At the r²SCAN+rVV10 level, LiGaGeSi4As2 in P3m1 shows a unit cell volume of 186.5 Å³ and a number of atoms in the cell of 9.

At the r²SCAN+U level, MgFeO(BO3) in Pnma shows a volume of the conventional unit cell (28 atoms) of 270.2 Å³.

According to PET-OMat-S (machine-learned potential), In3Ga5Sb8 in P3m1 has a unit cell volume of 520.1 Å³ and a number of atoms in the cell of 16.

At the PET-OMat-S (machine-learned potential) level, iron diantimonide in Pnnm shows a volume of the unit cell of 122.6 Å³ and a number of atoms in the cell of 6.

At the GGA-PBEsol level, Rb2NaAgTiSe4 in C222 shows a cell volume V (18 atoms) of 547.7 Å³ and a volume per atom of 30.43 Å³.

According to MACE-MPA-0 (machine-learned potential), IrNi3CuAl5 in P4mm has a cell volume (Z = 1) of 125.6 Å³.

At the GGA-PBEsol level, Ge3SiO8 in Cmmm shows a unit cell volume of 216.2 Å³ and a number of formula units Z of 2.

At the r²SCAN+U+rVV10 level, FeWO4Cl in P4/nmm shows a unit cell volume (14 atoms) of 229.0 Å³ and a volume per atom of 16.36 Å³.

At the revTPSS level, TaW in Pm-3m shows a volume of the conventional unit cell of 32.98 Å³ and a number of formula units Z of 1.

According to PET-OMat-S+D3(BJ) (machine-learned potential), Sn2Ti2S7Se in P3m1 has a unit cell volume of 250.8 Å³, a number of formula units Z of 1 and a volume per atom of 20.90 Å³.

At the PBE+U level, LiNi2AlO4 in Cmmm shows a volume of the conventional unit cell (16 atoms) of 145.1 Å³ and a volume per atom of 9.070 Å³.

According to GGA-PBE, LaScAl2O6 in R32 has a unit-cell volume (hexagonal axes) of 316.2 Å³ and a number of atoms in the cell of 30.

According to GGA-PBE, Ba2HfVS6 in P-3m1 has a unit cell volume of 239.9 Å³ and a number of formula units Z of 1.

At the r²SCAN level, Rb2RuO2Cl4 in I4/mmm shows a volume of the conventional unit cell (Z = 2) of 467.0 Å³ and a volume per atom of 25.94 Å³.

At the r²SCAN level, La2RhIn4Ge2 in I4/mmm shows a unit cell volume of 438.6 Å³ and a number of formula units Z of 2.

At the GGA-PBEsol level, ZnCdTe2 in P-4m2 shows a cell volume of 123.9 Å³, a number of atoms in the cell of 4 and a volume per atom of 30.97 Å³.

According to PET-MAD-S 1.6 (machine-learned potential), Cd4HgS3Se2 in R3m has a conventional cell volume (hexagonal axes) of 806.3 Å³ and a number of formula units Z of 3.

At the r²SCAN+rVV10 level, Rb2CuGaP2 in Pmmn shows a unit cell volume of 300.4 Å³, a number of atoms in the cell of 12 and a volume per atom of 25.03 Å³.

At the PET-OMat-S (machine-learned potential) level, Ni4SiTi3 in Pm shows a cell volume of 103.9 Å³, a number of atoms in the cell of 8 and a volume per atom of 12.98 Å³.

According to r²SCAN+rVV10, Bi3GaTe6 in Cm has a volume of the conventional unit cell of 5493 Å³ and a number of formula units Z of 16.

According to r²SCAN, Cr2ZrGeSe6 in Fdd2 has a conventional cell volume (80 atoms) of 1846 Å³.

At the r²SCAN+U+rVV10 level, TiSnO2 in P21/m shows a cell volume V of 1218 Å³ and a number of atoms in the cell of 80.

According to GGA-PBEsol, MgSc2In in Fm-3m has a unit cell volume of 347.1 Å³ and a number of atoms in the cell of 16.

According to HSE, HfTi2O6 in I41/amd has a volume of the unit cell (Z = 4) of 439.2 Å³.